We ran Boltzmann equation in r2SCAN+rVV10, with Se's mass set to 32.1 on magnesium cadmium selenide (MgCd4Se5) (space group #82) (temperature: 300, mass of: Se, mass: 32.1) and found that its wave-like tunneling fraction of the lattice thermal conductivity at 300 K from the Boltzmann transport equation in r2SCAN with the mass of one element altered is 1.73 %, its four-phonon contribution to the total scattering rate of heat-carrying phonons at 300 K with one element's mass modified (BTE, r2SCAN) is 27.9 %, its κ-weighted median phonon MFP at 300 K with mass substitution on one element (Boltzmann transport, r2SCAN meta-GGA) is 227.6 nm, its lattice thermal conductivity along the a axis at 300 K from the Boltzmann transport equation in r2SCAN with the atomic mass of one element changed is 5.56 W m⁻¹ K⁻¹, its r2SCAN lattice thermal conductivity κ_lat in the b direction at 300 K from the Boltzmann transport equation with one element's mass altered is 5.56 W m⁻¹ K⁻¹ and its phonon thermal conductivity in the c direction at 300 K from the BTE with r2SCAN force constants and one element assigned a different mass is 4.47 W m⁻¹ K⁻¹.